[GGA-PBEsol] Pd₃Co₂In₂ [C2/m]: average of the 12 shortest interatomic distances from the Co site = 2.720 angstrom